Computed values

DFT (r2SCAN) predicts that orthorhombic HfTa₄B₆ (Cmmm) has an average volume per atom of 10.8 Å^3/atom. DFT (r2SCAN) gives Ti2AuAl2 (P4/mbm) an elastic stiffness C11 of 239 GPa, an elastic stiffness C12 of 101 GPa, an elastic stiffness C13 of 74.9 GPa, an elastic stiffness C33 of 178 GPa, an elastic stiffness C44 of 106 GPa and an elastic stiffness C66 of 89.0 GPa. In the lab, unstrained BaAl2O4 (P63) shows a refractive index of 1.683 (at 589 nm). DFT-PBEsol predicts that orthorhombic barium aluminate (BaAl₂O₄) (Ama2) ((001) in-plane biaxial strain of +2%, no out-of-plane cell relaxation) has a lowest q = 0 optical phonon frequency ν_opt (minus sign if imaginary) of 22.61 cm-1, an average high-frequency dielectric constant of 3.061 and a n_avg (long-wavelength limit, mean over directions) of 1.750. r2SCAN shifted to the HSE06 gap+SOC predicts that K5AtCl4 (R-3m) has a RI at 589 nm (polarization ⊥ c) of 1.67 and a c-axis refractive index at 589 nm of 1.68. DFT (r2SCAN) predicts that La2RhIn8 (P4/mmm) has a T_c using a Morel–Anderson pseudopotential μ* of 0.10 of 0.21 K and a T_c using a Morel–Anderson pseudopotential μ* of 0.16 of 0.00 K. DFT (r2SCAN) gives MnPd8Sn2 (Immm) an average partial charge on manganese by Bader partitioning of 0.95 e, an average partial charge on palladium by Bader partitioning of -0.33 e and an average partial charge on tin by Bader partitioning of 0.84 e. DFT (r2SCAN) predicts that Pd2Be (R-3m) has a density of 9.58 g/cm³, an energy relative to competing phases of 132 meV/atom, a cohesive energy of 4.36 eV per atom and a N(E_F) of 0.30 per eV per atom. DFT (r2SCAN) gives a random alloy of Ba3V1.5P0.5O8 (R-3m) a ⟨d_NN(V–O)⟩ of 1.71 angstrom and a ⟨d_NN(P–O)⟩ of 1.55 angstrom. hybrid DFT (HSE06) gives Bi2WO6 (Aea2) (-3% biaxial strain in the (001) plane) a calculated band gap E_g of 3.31 eV. r2SCAN+rVV10 with HSE06 band edges predicts that fcc Co(111) on a trigonal La₂O₃(0001) substrate (remark: this method failed a lab check: a barrier's change between two metals on one substrate) has an n-type Schottky barrier of 1.78 eV and a p-type Schottky barrier of 3.49 eV. DFT (r2SCAN) gives trigonal Li₆CaAmO₆ (P3̄1c) a magnetic moment of 0.36 μB/atom. DFT (r2SCAN) gives MnCo (R-3m) a plasma energy ħω_p of 4.15 eV, an rms Fermi velocity ⟨v_F²⟩^(1/2) of 3.20 ×10⁵ m/s, a λ × ρ_0 of 10.7 ×10⁻¹⁶ Ω m², a minimum plasma frequency of 1.91 eV, a maximum plasma frequency of 4.90 eV and a ρ × λ (best axis) of 7.77 ×10⁻¹⁶ Ω m². DFT (r2SCAN) gives PbTi3O7 (P21/m) an E_g (r2SCAN, no SOC) of 2.36 eV. DFT (r2SCAN) gives crystalline CdZr deposited on a-HfO₂ (remark: a learned potential made the glass; this method failed its lab check) a metal gate effective work function of 3.529 eV. DFT (r2SCAN) predicts that Hf4Ru5Ga (P4/mmm) has an average partial charge on hafnium by Bader partitioning of 1.59 e, an average partial charge on ruthenium by Bader partitioning of -1.34 e and an average partial charge on gallium by Bader partitioning of 0.35 e. DFT (r2SCAN) predicts that cubic Co₄AlS₈ (F4̄3m) has an E_form of -0.58 eV per atom.